At the DFT-r2SCAN level, Dion–Jacobson LaO7RbTa2 shows a bulk elastic modulus of 87 GPa.

At the DFT-r2SCAN level, monoclinic AsGe2Hg2P3 (#5) (at a temperature of 300 K) shows a phonon thermal conductivity along the a axis of 1.9 W/(m·K), a b-direction phonon thermal conductivity kph of 1.9 W/(m·K) and a c-axis phonon thermal conductivity kph of 2.0 W/(m·K).

According to DFT-r2SCAN, hexagonal CuMg7 (#187) has a reflectivity for light of wavelength 450 nm of 89 %, a reflectivity for light of wavelength 550 nm of 89 %, a reflectivity for light of wavelength 633 nm of 88 % and a reflectivity for light of wavelength 650 nm of 88 %.

At the DFT-r2SCAN level, orthorhombic O4OsSr (#57) shows a density of states at the Fermi energy of 0.21 per eV per atom.

At the optB86b-vdW level, orthorhombic CdCu2GeS2Se2 (#42) shows a computed bandgap energy of 0.18 eV.

At the DFT-PBEsol level, tetragonal Ru2TaV3 (#123) shows a formation enthalpy of -0.20 eV/atom.

According to DFT-r2SCAN, ThAsSe (P4/nmm) has a V/N of 24.4 Å³/atom.

According to DFT-HSE06, a vacant potassium site in rhombohedral Au3K3Sb2 (#166) (multiplicity 6, Wyckoff letter c, fractional position 0, 0, 0.42) has a trap level Et − Ev (0/1-) of 0.02 eV and a trap depth Ec − Et (0/1-) of 1.37 eV.